Computed values

| compound | symmetry | case | method | remark | result |
|---|---|---|---|---|---|
| titanium dioxide | P42/mnm | diffusion of interstitial helium, rutile, charge state 0 | HSE06 hybrid DFT | - | migration barrier Em in the [0 0 1] direction 0.07 eV |
| Ag3AsO4 | P-43n | Ag migration by the vacancy mechanism, charge: 1, path: the easiest | HSE06 on a learned potential's paths | - | migration barrier Em 0.08 eV |
| GaAs | F-43m | Mn migration by the interstitial mechanism, zinc-blende, charge +2, unpaired electrons: 5 | r2SCAN meta-GGA | - | energy barrier for three-dimensional migration 0.70 eV |
| rhombohedral LaAlO3 | R-3c | La migration by the vacancy mechanism, charge: 3, path: the easiest | r2SCAN on a learned potential's paths | - | migration barrier Em 4.89 eV |
| MgO4V2 | I41/a | magnesium diffusion via vacancies, ion charge: 2, path: the easiest | HSE06 on a learned potential's paths | - | migration barrier Em 0.57 eV |
| boron nitride | P63/mmc | diffusion of interstitial hydrogen, hexagonal, charge state +1 | r2SCAN meta-GGA | - | migration barrier within the (0 0 1) plane 0.80 eV; upper-bound migration barrier for 3D percolation 3.10 eV |
| CdSe2Zn | P-4m2 | diffusion of interstitial selenium, path: the easiest | HSE06 on a learned potential's paths | - | migration barrier Em 0.42 eV |
| silicon carbide | - | diffusion of interstitial molybdenum, 4H, charge state +1, unpaired electrons: 1 | HSE06 hybrid DFT | In earlier runs, with structures that HSE06 relaxed itself, its barrier was 3.55 eV, so r2SCAN's may not suit this or the later methods; this method missed its lab check | migration energy within the (0 0 1) plane 3.68 eV |
| GeSi | - | diffusion of interstitial calcium, ordered zinc-blende, charge state +2 | HSE06 hybrid DFT | - | migration barrier in all three dimensions 1.57 eV |
| lithium fluoride | - | fluorine diffusion via vacancies, rock-salt, charge state +1 | HSE06 hybrid DFT | - | migration barrier for the shortest hop (2.82 Å) 0.80 eV |
| Ag2HgSe4Sn | Pmn21 | diffusion of interstitial silver, path: the easiest | r2SCAN+rVV10 on a learned potential's paths | - | migration barrier Em 0.19 eV |
| SnO2 | P42/mnm | Ag migration by the interstitial mechanism, rutile, charge +2, unpaired electrons: 1 | HSE06 hybrid DFT | - | migration barrier Em in the [0 0 1] direction 0.40 eV |
| silicon | Fd-3m | diffusion of the As_Si-V_Si complex, diamond-cubic, charge state -1, unpaired electrons: 2 | r2SCAN meta-GGA | If the spin changes on the way, to 0 unpaired electrons, the barrier in r2SCAN could be as low as 1.15 eV; If the spin changes on the way, to 0 unpaired electrons, the barrier in HSE06 could be as low as 1.19 eV | energy barrier for three-dimensional migration 1.35 eV; peak energy of the highest guest-atom jump 0.94 eV |
| aluminum nitride | P63mc | diffusion of interstitial tin, wurtzite, charge state 0 | HSE06 hybrid DFT | r2SCAN's barrier changed by +0.33 eV from the smaller supercell to the larger, so it may not be converged in the cell's size | migration barrier within the (0 0 1) plane 1.29 eV |
| Ga2O3 | - | S migration by the vacancy mechanism, β-phase, on O's site, paired with a vacancy of O, charge +2 | HSE06 hybrid DFT | this method missed its lab check | activation energy for migration along [0 1 0] 2.11 eV |
| NiPt3 | P4/mmm | platinum diffusion via vacancies, path: the easiest | r2SCAN on a learned potential's paths | - | migration barrier Em 1.08 eV |
| aluminum arsenide | F-43m | diffusion of interstitial oxygen, zinc-blende, charge state -2 | HSE06 hybrid DFT | - | energy barrier for three-dimensional migration 2.43 eV |
| scandium oxide | Ia-3 | diffusion of interstitial boron, bixbyite, charge state +3 | HSE06 hybrid DFT | - | energy barrier for three-dimensional migration 2.34 eV |
| ZnO | - | Ga migration by the vacancy mechanism, wurtzite, on Zn's site, paired with a vacancy of Zn, charge -1 | RPA+ on HSE06's orbitals | this method missed its lab check | migration energy within the (0 0 1) plane 1.55 eV |
| tysonite lanthanum fluoride | P-3c1 | diffusion of interstitial fluorine, ion charge: -1, path: the easiest | HSE06 on a learned potential's paths | - | migration barrier Em 0.07 eV |
| magnesium oxide | - | diffusion of interstitial hydrogen, rock-salt, charge state -1 | r2SCAN meta-GGA | this method missed its lab check | migration barrier in all three dimensions 0.92 eV |
| germanium | - | diffusion of interstitial carbon, diamond-cubic, charge state 0, unpaired electrons: 2 | RPA+ on r2SCAN's orbitals | - | migration barrier in all three dimensions 0.54 eV |
| GaP | F-43m | La migration by the vacancy mechanism, zinc-blende, on Ga's site, paired with a vacancy of Ga, charge -3 | HSE06 hybrid DFT | The r2SCAN search in 216 sites also met a path whose top is at only about 2.2 eV | energy barrier for three-dimensional migration 2.85 eV |
| copper | Fm-3m | diffusion of the Re_Cu-V_Cu complex, fcc | r2SCAN meta-GGA | The lowest form has the vacancy as far from the guest as the definition allows, so they may repel, and be kept together only by the definition | energy barrier for three-dimensional migration 1.40 eV; peak energy of the highest guest-atom jump 1.40 eV; diffusion activation energy 2.52 eV; single-vacancy formation energy 1.18 eV; vacancy–solute binding energy (positive values indicate attraction) 0.05 eV |
| cuprous oxide | - | diffusion of interstitial hydrogen, cuprite, charge state -1 | CCSD(T) embedded in RPA+ | The lowest form's or the saddle's largest moves, in the smaller cell and then in HSE06, add up to over 0.8 Å, so HSE06's value is less sure; this method missed its lab check | migration barrier in all three dimensions 0.20 eV |
| titanium | P63/mmc | diffusion of the In_Ti-V_Ti complex, hcp | r2SCAN meta-GGA | - | migration barrier within the (0 0 1) plane 0.69 eV; peak energy of the highest guest-atom jump 0.60 eV; upper-bound migration barrier for 3D percolation 0.81 eV; diffusion activation energy 2.86 eV; single-vacancy formation energy 2.34 eV; vacancy–solute binding energy (positive values indicate attraction) 0.17 eV |
| MoS2 | - | Na migration by the interstitial mechanism, bulk 2H, charge +1 | RPA+ on HSE06's orbitals | r2SCAN's barrier changed by -0.16 eV from the smaller supercell to the larger, so it may not be converged in the cell's size; The program warned of gap_may_close; this method missed its lab check | migration energy within the (0 0 1) plane 1.16 eV |
| carbon | - | diffusion of interstitial cobalt, diamond-cubic, charge state 0, unpaired electrons: 1 | HSE06 hybrid DFT | - | migration barrier in all three dimensions 0.51 eV |
| ZrO2 | P21/c | Pt migration by the interstitial mechanism, monoclinic, charge +2 | HSE06 hybrid DFT | - | migration barrier Em in the [1 0 1] direction 3.75 eV |
| D022 tantalum trialuminide | I4/mmm | aluminum diffusion via vacancies, path: the easiest | r2SCAN on a learned potential's paths | - | migration barrier Em 1.19 eV |
| YF3 | Pnma | Ti migration by the interstitial mechanism, orthorhombic, charge +4 | HSE06 hybrid DFT | - | migration barrier Em in the [0 1 0] direction 1.40 eV |
| CdHgTe2 | P-4m2 | tellurium diffusion via vacancies, ion charge: -2, path: the easiest | r2SCAN+rVV10 on a learned potential's paths | - | migration barrier Em 0.89 eV |